| Compound | Symmetry | Functional | Result |
|---|---|---|---|
| strontium yttrium cobalt oxide (Sr3YCoO6) | No. 167 | r2SCAN+U | zz component of the Sr electric-field-gradient tensor in its principal axis system -6.19 ×10²¹ V/m²; η of the EFG at Sr 0.98; magnitude of e²qQ/h at the Sr site 45.6 MHz; highest nuclear quadrupole resonance frequency of strontium 6.97 MHz; zz component of the Y electric-field-gradient tensor in its principal axis system -19.7 ×10²¹ V/m²; η of the EFG at Y 0.00 |
| Ca2AgF6 | P42/mnm | DFT-r2SCAN | zz component of the Ag electric-field-gradient tensor in its principal axis system 26.0 ×10²¹ V/m²; η of the EFG at Ag 0.26; zz component of the Ca electric-field-gradient tensor in its principal axis system 3.21 ×10²¹ V/m²; η of the EFG at Ca 0.58; magnitude of e²qQ/h at the Ca site 3.17 MHz; highest nuclear quadrupole resonance frequency of calcium 0.655 MHz |